First-principles data

Q: What does r2SCAN with HSE06 band edges give for Sb_Ge in Ga2BaGe2O8 (space group P21/c) (Wyckoff 4e, x = 0.44, y = 0.7, z = 0.07)?
A: The (1+/0) level relative to the valence band maximum is 3.54 eV, the (1+/0) level's depth below the conduction band minimum is 1.78 eV, the (0/1-) level relative to the valence band maximum is 3.58 eV and the (0/1-) level's depth below the conduction band minimum is 1.75 eV.

Task: estimate the HSE06 result for V_Si in akimotoite (magnesium metasilicate) (space group R-3).
Answer: (3-/4-) level relative to the valence band maximum 4.07 eV and (3-/4-) level's depth below the conduction band minimum 4.07 eV